Nb3BAs (space group Cmcm, No. 63) by r²SCAN → ε1 at 633 nm 2.3, Im(ε) at 633 nm 22
Pd6ZnSi (space group I4/mmm, No. 139) by r²SCAN → C_abs/V of a small sphere in water (400–700 nm) 20 μm²/μm³, C_abs/V of a small sphere in water (700–1350 nm) 5.4 μm²/μm³
Sr3YFeN4 (space group P21/m, No. 11) by r²SCAN → ΔHf -0.9 eV/atom
CdZn6Te7 (space group R3m, No. 160) by PBEsol → lowest zone-center optical phonon frequency (negative if imaginary) 21.27 cm^-1